CuFeTeO6 [P42nm] was studied in r²SCAN+U, where its volume of the conventional unit cell (18 atoms) equals 189.5 Å³. ordered In0.25Ga0.75P0.25As0.75 [P3m1] was studied in PBEsol, where its unit-cell volume equals 186.8 Å³ and its number of atoms in the cell equals 8. Within r²SCAN, B1 Sb2 Ti3 Zr3 [P-62m] is found to have a conventional cell volume (Z = 1) of 167.7 Å³ and a volume per atom of 18.63 Å³. Ga3 Mg1 Ni12 [P4/mmm] was studied in r²SCAN, where its unit cell volume equals 179.8 Å³ and its number of formula units Z equals 1. Within PBE+D3(BJ), Pt1 S2 Se2 Sn1 [Pm] is found to have a conventional cell volume of 127.5 Å³ and a number of atoms in the cell of 6. Within r²SCAN+D3(BJ), As1 S2 [C2] is found to have a unit cell volume of 563.7 Å³ and a number of formula units Z of 8. Within PET-OMat-S (machine-learned potential), As1 Hf1 [Fm-3m] is found to have a cell volume of 159.2 Å³ and a number of atoms in the cell of 8. Within r²SCAN, MgZn2O3 [Imm2] is found to have a cell volume V of 142.0 Å³ and a number of atoms in the cell of 12. Within PET-OMat-S (machine-learned potential), Fe1 O6 Sr2 Te1 [I4/m] is found to have a unit cell volume (Z = 2) of 262.8 Å³ and a volume per atom of 13.14 Å³. Ag5 Ti3 [P4/mmm] was studied in PBE (remark: doubtful), where its volume of the conventional unit cell (Z = 1) equals 140.1 Å³ and its volume per atom equals 17.51 Å³. Within r²SCANh, Ag15 Cu1 N32 Nb1 P15 [I-4] is found to have a unit cell volume (128 atoms) of 1425 Å³ and a volume per atom of 11.13 Å³. Within GFN1-xTB (tight binding), SnGe14Si [P3m1] is found to have a unit cell volume of 393.8 Å³, a number of formula units Z of 1 and a volume per atom of 24.61 Å³.